Computed values

monoclinic AuAgLa2 in No. 11 | r2SCAN | electron occupation of the 5d subshell per lanthanum atom 2.2 | occupied La 5d band center relative to the Fermi level -1.89 eV | electron occupation of the 4f subshell per lanthanum atom 0.1 | occupied La 4f band center relative to the Fermi level -2.01 eV | electron occupation of the 4d subshell per silver atom 9.7 | occupied Ag 4d band center relative to the Fermi level -5.24 eV
monoclinic PdCs2H4F10 in No. 14 | r2SCAN | electron occupation of the 2p subshell per fluorine atom 5.6 | F 2p-band center vs. VBM (occupied states) -2.50 eV
monoclinic MnZn2Se3 in No. 9 | r2SCAN | electron occupation of the 3d subshell per zinc atom 10 | Zn 3d-band center vs. VBM (occupied states) -6.43 eV | electron occupation of the 3d subshell per manganese atom 5.3 | Mn 3d-band center vs. VBM (occupied states) -2.48 eV | electron occupation of the 4p subshell per selenium atom 5.1 | Se 4p-band center vs. VBM (occupied states) -2.49 eV
LaMg3Rh8 in R3m | r2SCAN | electron occupation of the 5d subshell per lanthanum atom 2.4 | occupied La 5d band center relative to the Fermi level -2.53 eV | electron occupation of the 4f subshell per lanthanum atom 0.2 | occupied La 4f band center relative to the Fermi level -1.73 eV | electron occupation of the 4d subshell per rhodium atom 8.4 | occupied Rh 4d band center relative to the Fermi level -2.42 eV
Na2CdPtO4 in P2/m | r2SCAN | electron occupation of the 4d subshell per cadmium atom 9.9 | Cd 4d-band center vs. VBM (occupied states) -7.28 eV | electron occupation of the 5d subshell per platinum atom 7.7 | Pt 5d-band center vs. VBM (occupied states) -4.10 eV | electron occupation of the 2p subshell per oxygen atom 5.1 | O 2p-band center vs. VBM (occupied states) -3.49 eV
orthorhombic tin(II) metaphosphate in No. 20 | r2SCAN | electron occupation of the 2p subshell per oxygen atom 4.9 | O 2p-band center vs. VBM (occupied states) -3.99 eV
trigonal ordered Cs1.5K0.5CdCl4 in No. 164 | r2SCAN+rVV10 | electron occupation of the 5p subshell per cesium atom 6.0 | Cs 5p-band center vs. VBM (occupied states) -6.10 eV | electron occupation of the 3p subshell per potassium atom 6.0 | K 3p-band center vs. VBM (occupied states) -10.98 eV | electron occupation of the 4d subshell per cadmium atom 10 | Cd 4d-band center vs. VBM (occupied states) -6.26 eV
monoclinic silver dimolybdate in No. 12 | r2SCAN | electron occupation of the 4d subshell per silver atom 9.8 | Ag 4d-band center vs. VBM (occupied states) -1.31 eV | electron occupation of the 4d subshell per molybdenum atom 3.4 | Mo 4d-band center vs. VBM (occupied states) -5.05 eV | electron occupation of the 2p subshell per oxygen atom 4.8 | O 2p-band center vs. VBM (occupied states) -3.62 eV
monoclinic C9H10AgNO3 in No. 4 | r2SCAN+rVV10 | electron occupation of the 2p subshell per nitrogen atom 4.1 | N 2p-band center vs. VBM (occupied states) -6.12 eV | electron occupation of the 1s subshell per hydrogen atom 0.6 | H 1s-band center vs. VBM (occupied states) -6.42 eV
orthorhombic Ru2K5CsO9 in No. 62 | r2SCAN | electron occupation of the 2p subshell per oxygen atom 4.9 | O 2p-band center vs. VBM (occupied states) -3.41 eV
PbMnNpO5 in P-1 | r2SCAN+U | electron occupation of the 6s subshell per lead atom 1.8 | Pb 6s-band center vs. VBM (occupied states) -5.90 eV | electron occupation of the 6p subshell per lead atom 0.9 | Pb 6p-band center vs. VBM (occupied states) -3.41 eV | electron occupation of the 3d subshell per manganese atom 5.1 | Mn 3d-band center vs. VBM (occupied states) -2.30 eV
orthorhombic IrCo2Hf3 in No. 65 | r2SCAN | electron occupation of the 5d subshell per hafnium atom 3.1 | occupied Hf 5d band center relative to the Fermi level -2.90 eV | electron occupation of the 3d subshell per cobalt atom 7.7 | occupied Co 3d band center relative to the Fermi level -2.59 eV | electron occupation of the 5d subshell per iridium atom 7.9 | occupied Ir 5d band center relative to the Fermi level -3.78 eV
Bi2F7 in P21/m | r2SCAN+rVV10 | electron occupation of the 6s subshell per bismuth atom 1.6 | Bi 6s-band center vs. VBM (occupied states) -7.24 eV | electron occupation of the 6p subshell per bismuth atom 0.9 | Bi 6p-band center vs. VBM (occupied states) -3.85 eV | electron occupation of the 2p subshell per fluorine atom 5.6 | F 2p-band center vs. VBM (occupied states) -2.64 eV
RbCr(SO4)2 in P-3 | r2SCAN+U | electron occupation of the 2p subshell per oxygen atom 4.9 | O 2p-band center vs. VBM (occupied states) -3.43 eV
YAgSi in Pnma | r2SCAN | electron occupation of the 4d subshell per yttrium atom 2.1 | occupied Y 4d band center relative to the Fermi level -2.56 eV | electron occupation of the 4d subshell per silver atom 9.7 | occupied Ag 4d band center relative to the Fermi level -5.53 eV | electron occupation of the 3p subshell per silicon atom 3.4 | occupied Si 3p band center relative to the Fermi level -2.55 eV
orthorhombic InPbTlF6 in No. 74 | r2SCAN | electron occupation of the 6s subshell per thallium atom 1.9 | Tl 6s-band center vs. VBM (occupied states) -1.99 eV | electron occupation of the 6p subshell per thallium atom 0.3 | Tl 6p-band center vs. VBM (occupied states) -2.54 eV | electron occupation of the 6s subshell per lead atom 1.9 | Pb 6s-band center vs. VBM (occupied states) -4.59 eV
orthorhombic AmAuRaSe3 in No. 63 | r2SCAN+rVV10 | electron occupation of the 5d subshell per gold atom 9.6 | occupied Au 5d band center relative to the Fermi level -4.01 eV | electron occupation of the 6d subshell per americium atom 2.1 | electron occupation of the 5f subshell per americium atom 6.5 | occupied Am 5f band center relative to the Fermi level -0.75 eV | electron occupation of the 4p subshell per selenium atom 4.8
Rb2Zn(SeO3)2 in R-3m | r2SCAN | electron occupation of the 2p subshell per oxygen atom 5.0 | O 2p-band center vs. VBM (occupied states) -2.23 eV
monoclinic NpNiCsSe3 in No. 11 | r2SCAN+rVV10 | electron occupation of the 5p subshell per cesium atom 6.0 | occupied Cs 5p band center relative to the Fermi level -8.86 eV | electron occupation of the 3d subshell per nickel atom 8.7 | occupied Ni 3d band center relative to the Fermi level -2.16 eV | electron occupation of the 6d subshell per neptunium atom 2.2 | electron occupation of the 5f subshell per neptunium atom 4.1
NiPdGe in P4/nmm | r2SCAN | electron occupation of the 4p subshell per germanium atom 2.9 | occupied Ge 4p band center relative to the Fermi level -4.73 eV
BaMgZnIn2 in I-4m2 | r2SCAN | electron occupation of the 5p subshell per barium atom 6.0 | occupied Ba 5p band center relative to the Fermi level -13.68 eV | electron occupation of the 3d subshell per zinc atom 10 | occupied Zn 3d band center relative to the Fermi level -7.15 eV | electron occupation of the 5s subshell per indium atom 1.5 | occupied In 5s band center relative to the Fermi level -5.43 eV
monoclinic C10H8N4O3S in No. 4 | r2SCAN+rVV10 | electron occupation of the 2p subshell per carbon atom 2.7 | C 2p-band center vs. VBM (occupied states) -4.91 eV | electron occupation of the 1s subshell per hydrogen atom 0.7 | H 1s-band center vs. VBM (occupied states) -5.64 eV | electron occupation of the 2p subshell per oxygen atom 4.8 | O 2p-band center vs. VBM (occupied states) -3.04 eV
monoclinic ZrScS3 in No. 11 | r2SCAN | electron occupation of the 3d subshell per scandium atom 1.7 | electron occupation of the 4d subshell per zirconium atom 2.8 | electron occupation of the 3p subshell per sulfur atom 4.7 | occupied S 3p band center relative to the Fermi level -4.16 eV
C8H13Cl2N5O4Zn in P-1 | r2SCAN+rVV10 | electron occupation of the 2p subshell per nitrogen atom 3.6 | N 2p-band center vs. VBM (occupied states) -5.35 eV | electron occupation of the 1s subshell per hydrogen atom 0.6 | H 1s-band center vs. VBM (occupied states) -6.49 eV | electron occupation of the 3p subshell per chlorine atom 5.7 | Cl 3p-band center vs. VBM (occupied states) -1.83 eV
orthorhombic Ga6InMg5 in No. 71 | r2SCAN | electron occupation of the 5s subshell per indium atom 1.2 | occupied In 5s band center relative to the Fermi level -5.30 eV | electron occupation of the 5p subshell per indium atom 2.1 | occupied In 5p band center relative to the Fermi level -4.33 eV | electron occupation of the 4s subshell per gallium atom 1.4 | occupied Ga 4s band center relative to the Fermi level -5.87 eV
tetragonal BiGa5Ag in No. 123 | r2SCAN | electron occupation of the 6s subshell per bismuth atom 1.8 | occupied Bi 6s band center relative to the Fermi level -10.54 eV | electron occupation of the 6p subshell per bismuth atom 2.8 | occupied Bi 6p band center relative to the Fermi level -3.05 eV
Rb3AgTe2 in R-3c | r2SCAN+rVV10 | electron occupation of the 4p subshell per rubidium atom 6.0 | Rb 4p-band center vs. VBM (occupied states) -10.83 eV | electron occupation of the 4d subshell per silver atom 9.9 | Ag 4d-band center vs. VBM (occupied states) -3.32 eV | electron occupation of the 5s subshell per tellurium atom 1.8 | Te 5s-band center vs. VBM (occupied states) -9.25 eV
monoclinic zirconium pyrophosphate in No. 14 | r2SCAN | electron occupation of the 4d subshell per zirconium atom 1.7 | Zr 4d-band center vs. VBM (occupied states) -3.91 eV | electron occupation of the 3p subshell per phosphorus atom 1.0 | P 3p-band center vs. VBM (occupied states) -5.21 eV | electron occupation of the 2p subshell per oxygen atom 5.0 | O 2p-band center vs. VBM (occupied states) -2.76 eV
hexagonal SnAuEr in No. 186 | r2SCAN | electron occupation of the 5d subshell per erbium atom 2.2 | occupied Er 5d band center relative to the Fermi level -3.27 eV | electron occupation of the 5d subshell per gold atom 9.5 | occupied Au 5d band center relative to the Fermi level -5.81 eV | electron occupation of the 5s subshell per tin atom 1.4 | occupied Sn 5s band center relative to the Fermi level -8.45 eV
orthorhombic Ru3ZrSc2Si3 in No. 38 | r2SCAN | electron occupation of the 3p subshell per silicon atom 2.9 | occupied Si 3p band center relative to the Fermi level -3.41 eV
orthorhombic SnAu14Sb in No. 38 | r2SCAN | electron occupation of the 5s subshell per antimony atom 1.8 | occupied Sb 5s band center relative to the Fermi level -9.42 eV | electron occupation of the 5p subshell per antimony atom 3.4 | occupied Sb 5p band center relative to the Fermi level -3.77 eV
Ca2NiCoN2 in Pmmm | r2SCAN | electron occupation of the 3d subshell per nickel atom 8.7 | Ni 3d-band center vs. VBM (occupied states) -2.10 eV | electron occupation of the 3d subshell per cobalt atom 7.7 | Co 3d-band center vs. VBM (occupied states) -2.00 eV | electron occupation of the 2p subshell per nitrogen atom 4.6 | N 2p-band center vs. VBM (occupied states) -4.04 eV